With r2SCAN+rVV10, we obtain for Zr3ZnN [Cmcm] a cell volume of 339.4 Å³ and a number of atoms in the cell of 20.
Calculations on Pb11Bi [Pmm2] with SCAN yield a cell volume of 365.5 Å³ and a number of atoms in the cell of 12.
Calculations on Bi2SnS4 [Pnma] with SCAN yield a cell volume (Z = 4) of 726.6 Å³ and a volume per atom of 25.95 Å³.
With DFT (r2SCAN), we obtain for CsAuO2 [Cmcm] a cell volume of 394.7 Å³, a number of formula units Z of 4 and a volume per atom of 24.67 Å³.
With DFT (PBEsol), we obtain for cubic CoZrF6 a cell volume of 516.7 Å³ and a number of atoms in the cell of 32.
Calculations on pirquitasite (Ag2ZnSnS4) [I-4] with DFT (r2SCAN) yield a cell volume (16 atoms) of 367.7 Å³.
Calculations on SnMnFe3O7 [P63] with PBE+U yield a cell volume (Z = 2) of 290.4 Å³.
With PET-OMAD-S (machine-learned potential), we obtain for ordered Hg0.25Zn0.75S [Pm] a cell volume of 164.8 Å³ and a number of atoms in the cell of 8.